Within r²SCAN, Ga substituting for Si at the type-B CoSi2(111)/Si(111) interface (1.95·10¹⁴ at./cm²) (remark: the contact is strongly strained; an idealized interface; this method failed its lab check) is found to have a substitutional impurity energy in the bulk of the silicon, referenced to the principal interfacial site of 0.73 eV, a substitutional dopant energy in the sixth silicon atomic layer from the interface, referenced to the primary interface site of 0.70 eV, an E_rel (substitutional, Si atomic layer 3, main interface site = 0) of 0.62 eV, an energy change on moving the impurity from the main interface site to a substitutional site in the second atomic layer of Si of 0.25 eV, an energy change on moving the impurity from the main interface site to a substitutional site in the first silicon atomic layer of 0.21 eV and an energy of the Si-site substitutional defect in the first atomic layer on the CoSi2 side, relative to the primary interface site of 0.00 eV.

Within HSE06, Y in place of Ti at the interface of C49-TiSi2(010) on Si(001) (1.69×10¹⁴ per cm²) (remark: the contact is strongly strained; a lone dopant may differ; an idealized interface; the same calculation in r2SCAN failed its lab check) is found to have a relative energy of a dopant substituting for Ti in the 2nd atomic layer of C49-TiSi2 (main interface site = 0) of 0.00 eV and an energy difference between X_Ti in bulk C49-TiSi2 and the impurity at the main interface site (bulk minus interface) of 1.60 eV.